First-principles data

Rb2Co6O7 (#58)
functional: PBE+U
volume of the conventional unit cell (30 atoms): 416.4 Å³
volume per atom: 13.88 Å³

Rh3Sn (#139)
functional: GGA-PBEsol
volume of the conventional unit cell (8 atoms): 119.0 Å³

Ge5SnS5Se (#156)
functional: GGA-PBEsol
volume of the conventional unit cell (Z = 1): 244.8 Å³

VFeBr6 (#146)
functional: rev-vdW-DF2
remark: not the ground state
volume of the conventional unit cell (hexagonal axes, Z = 3): 633.2 Å³
volume per atom: 26.38 Å³

Hg2Zn3STe4 (Cm)
functional: r²SCAN
volume of the conventional unit cell (20 atoms): 586.4 Å³
volume per atom: 29.32 Å³

YTc5Si (Amm2)
functional: r²SCAN
volume of the conventional unit cell (Z = 2): 235.5 Å³

tetragonal bismuth oxide bromide (#129)
functional: PBE+D3(BJ)
volume of the conventional unit cell (Z = 2): 125.7 Å³

La2AcIn (#63)
functional: r²SCAN+rVV10
volume of the conventional unit cell: 543.2 Å³
number of atoms in the cell: 16

In2SiO (#43)
functional: GGA-PBEsol
volume of the conventional unit cell: 673.9 Å³
number of formula units Z: 8
volume per atom: 21.06 Å³

CaHfSe3 (P-1)
functional: GGA-PBEsol
volume of the conventional unit cell: 257.6 Å³
number of formula units Z: 2

hcp lanthanum
functional: GGA-PBEsol
volume of the conventional unit cell (2 atoms): 69.32 Å³

SiGe (Fmmm)
functional: GGA-PBE
volume of the conventional unit cell: 275.4 Å³
number of formula units Z: 8

SnSiGe2 (#115)
functional: GGA-PBEsol
volume of the conventional unit cell: 98.52 Å³
number of formula units Z: 1
volume per atom: 24.63 Å³

WRe (#221)
functional: GGA-PBEsol
volume of the conventional unit cell (2 atoms): 30.32 Å³

Hf2PdSi2 (#12)
functional: GGA-PBEsol
volume of the conventional unit cell (Z = 4): 326.2 Å³

Be3CaO4 (#38)
functional: GGA-PBE
volume of the conventional unit cell: 156.7 Å³
number of atoms in the cell: 16

VTeI (#11)
functional: r²SCAN+D3(BJ)
volume of the conventional unit cell: 173.8 Å³
number of atoms in the cell: 6

ilmenite zinc metastannate
functional: BLYP
volume of the conventional unit cell (hexagonal axes): 374.3 Å³
number of formula units Z: 6
volume per atom: 12.48 Å³

NaAg2AcF8 (I422)
functional: r²SCAN
volume of the conventional unit cell: 363.8 Å³
number of formula units Z: 2
volume per atom: 15.16 Å³

Li9Sn2Si (P3m1)
functional: r²SCAN
volume of the conventional unit cell (Z = 1): 199.7 Å³

CaIn4Sb2 (C2/m)
functional: HSE12
volume of the conventional unit cell (14 atoms): 384.3 Å³

polar orthorhombic hafnia (#29)
functional: PET-OMAD-S (machine-learned potential)
volume of the conventional unit cell (Z = 4): 131.1 Å³

KGeF2Cl (#11)
functional: r²SCAN+D3(BJ)
volume of the conventional unit cell (10 atoms): 214.1 Å³

AuScF4 (#166)
functional: GGA-PBE
volume of the conventional unit cell (hexagonal axes, 18 atoms): 252.8 Å³

BaNi3In4Ga (#191)
functional: r²SCAN
volume of the conventional unit cell (9 atoms): 201.9 Å³

Ga5PN3Sb (#160)
functional: PET-OMAD-S (machine-learned potential)
volume of the conventional unit cell (hexagonal axes, 30 atoms): 472.7 Å³

K2SrU2O7 (#139)
functional: r²SCAN+U
volume of the conventional unit cell: 415.4 Å³
number of atoms in the cell: 24
volume per atom: 17.31 Å³

Tl3Cu2F7 (#139)
functional: r²SCAN
volume of the conventional unit cell (Z = 2): 374.4 Å³
volume per atom: 15.60 Å³

Cu2CdO4 (#227)
functional: r²SCAN
volume of the conventional unit cell (Z = 8): 629.4 Å³

ZrSnO4 (#65)
functional: GGA-PBEsol
volume of the conventional unit cell (Z = 2): 150.1 Å³
volume per atom: 12.51 Å³

ZnZr6N4 (#63)
functional: r²SCAN+rVV10
volume of the conventional unit cell (Z = 4): 623.9 Å³

TlInZrBr6 (#146)
functional: r²SCAN+rVV10
volume of the conventional unit cell (hexagonal axes, Z = 3): 860.6 Å³
volume per atom: 31.88 Å³